Simulation summary

Crystal	Space group	Case	Method	Remark	Result
La$_2$OTe$_2$	Ibam	mobile electrons	HSE06 with spin–orbit coupling	-	Seebeck coefficient S at T = 600 K and doping concentration 1e+18 cm⁻³ -453 uV/K; Seebeck coefficient S at T = 600 K and doping concentration 1e+19 cm⁻³ -265 uV/K; Seebeck coefficient S at T = 600 K and doping concentration 1e+20 cm⁻³ -102 uV/K
YAgW$_2$O$_8$	C2/m	mobile electrons	HSE06 with spin–orbit coupling	-	Seebeck coefficient S at T = 600 K and doping concentration 1e+18 cm⁻³ -761 uV/K; Seebeck coefficient S at T = 600 K and doping concentration 1e+19 cm⁻³ -562 uV/K; Seebeck coefficient S at T = 600 K and doping concentration 1e+20 cm⁻³ -364 uV/K; Seebeck coefficient S at T = 600 K and doping concentration 1e+21 cm⁻³ -162 uV/K
Sr₆BiAl(BO₃)₆	R-3, no. 148	electrons	HSE06 with spin–orbit coupling	The electrons are so heavy that they may hop rather than move in bands, which the calculation assumes	Seebeck coefficient S at T = 600 K and doping concentration 1e+18 cm⁻³ -731 uV/K; Seebeck coefficient S at T = 600 K and doping concentration 1e+19 cm⁻³ -532 uV/K; Seebeck coefficient S at T = 600 K and doping concentration 1e+20 cm⁻³ -332 uV/K; Seebeck coefficient S at T = 600 K and doping concentration 1e+21 cm⁻³ -118 uV/K
LaTiNbO$_6$	C2	mobile electrons	HSE06 with spin–orbit coupling	-	Seebeck coefficient S at T = 600 K and doping concentration 1e+18 cm⁻³ -790 uV/K; Seebeck coefficient S at T = 600 K and doping concentration 1e+19 cm⁻³ -592 uV/K; Seebeck coefficient S at T = 600 K and doping concentration 1e+20 cm⁻³ -394 uV/K; Seebeck coefficient S at T = 600 K and doping concentration 1e+21 cm⁻³ -200 uV/K